DFT results

Calculations on trigonal F6Ni2Pb in #162 with r2SCAN+U yield an enthalpy of formation of -2.39 eV atom⁻¹. With HSE, we obtain for orthorhombic Au2CaF8 in #58 a calculated smallest valence-to-conduction band separation at the same k-point of 4.74 eV, a calculated band gap with SOC of 4.55 eV and a calculated minimum direct band gap with spin-orbit coupling of 4.58 eV. With r²SCAN, we obtain for MnIr4 in I4/m a largest on-site spin moment (sphere-integrated) of 3.54 μB. Calculations on monoclinic C6H4N10S2Zn in #15 with r2SCAN+rVV10 yield an elastic constant C46 of 0.8 GPa. With Boltzmann equation in r2SCAN+rVV10, with Te's mass set to 8, we obtain for rhombohedral GeSiTe3 in #146 (temperature: 300, mass of: Te, mass: 8.0) a directionally averaged κL at 300 K from the r2SCAN phonon BTE with one element's mass altered of 2.25 W m⁻¹ K⁻¹, a phonon thermal conductivity κph in the highest-κ direction at 300 K, from the Boltzmann equation with r2SCAN and a modified mass for one element of 2.71 W m⁻¹ K⁻¹, a r2SCAN BTE phonon thermal conductivity κph in the direction of poorest heat conduction at 300 K, with one element assigned a different mass of 1.31 W m⁻¹ K⁻¹, a lattice thermal conductivity anisotropy κ_max/κ_min at 300 K with one element's mass changed (BTE, r2SCAN) of 2.07, a mean phonon thermal conductivity of the isotopically pure crystal at 300 K from the Boltzmann transport equation in r2SCAN, with the mass of one element altered of 2.28 W m⁻¹ K⁻¹ and an average phonon linewidth-to-frequency ratio at 300 K from the r2SCAN Boltzmann transport equation with the mass of one element modified of 2.00 %. Calculations on hexagonal H6LaY2 in #189 with derived from the RPA on formation and cohesion (on r2SCAN's orbitals) yield a formation energy per hydrogen atom in the random phase approximation of -0.70 eV. With r2SCAN+rVV10, we obtain for trigonal Ag2Cl9Cs3Hg in #164 a Bader volume averaged over Cs sites of 35.6 Å3, a Bader volume averaged over Ag sites of 15.9 Å3, a Bader volume averaged over Hg sites of 18.6 Å3 and a Bader volume averaged over Cl sites of 28.2 Å3. Calculations on orthorhombic Ge17S4Se36Si3 in #16 with HSEsol yield an enthalpy of formation of -0.31 eV atom⁻¹. Calculations on triclinic Cu2MgO12Si4 in #2 with r²SCAN yield a density of states effective mass for electrons of 4.8 m_0, an electron effective density of states (Nc) at 300 K of 2.7e+20 per cm³, an energy separation between the two lowest conduction bands of 0.22 eV, a hole effective mass of 13 m_0, a density of states effective mass of holes of 15 m_0 and a Nv at 300 K of 1.4e+21 per cm³. With r²SCAN, we obtain for the (150) face of monoclinic O4SeTe in #9 (Se termination above O) a Δz of surface Se (positive away from the slab center) of -0.06 Å. With r2SCAN+rVV10, we obtain for K5Ti2S6 in C2/c an energy separation between the spin-up and spin-down valence band maxima of 1.40 eV and an opposite-spin CBM relative to the overall CBM of 0.20 eV. Calculations on amorphous Ni56Ir28P16 with r²SCAN (remark: a learned potential made the glass; this method failed its lab check) yield a total thermal conductivity k (100 K) of 2.52 W m⁻¹ K⁻¹, a total thermal conductivity k (150 K) of 3.64 W m⁻¹ K⁻¹, a total thermal conductivity k (200 K) of 4.71 W m⁻¹ K⁻¹, a total thermal conductivity k (250 K) of 5.77 W m⁻¹ K⁻¹, a total thermal conductivity k (400 K) of 8.88 W m⁻¹ K⁻¹ and a total thermal conductivity k (500 K) of 10.9 W m⁻¹ K⁻¹. With r²SCAN, we obtain for cubic BaCa3 in #225 a Pugh's ductility index (B/G) of 1.62, a longitudinal wave speed cL of 3.40 km s⁻¹, a transverse sound velocity of 1.98 km s⁻¹, a Debye sound velocity vD of 2.20 km s⁻¹, a Debye temperature (ΘD) of 181 K and a minimum lattice thermal conductivity of 0.31 W m⁻¹ K⁻¹. Calculations on tetragonal zirconium trialuminide (101) deposited on cubic indium arsenide (110) with r2SCAN+rVV10 with HSE06 band edges (remark: this method failed a lab check: a barrier's change between two metals on one substrate) yield an n-type Schottky barrier of -0.17 eV and a p-type Schottky barrier of 0.46 eV. Calculations on tetragonal AsCoLi in #129 with r²SCAN yield a net magnetic moment μ of 0.00 μB/atom. Calculations on orthorhombic Se3SnSr in #62 with r2SCAN+rVV10 yield an elastic constant C11 of 71.3 GPa, an elastic constant C12 of 38.9 GPa, an elastic constant C13 of 41.0 GPa, an elastic constant C22 of 101 GPa, an elastic constant C23 of 29.7 GPa and an elastic constant C33 of 82.1 GPa.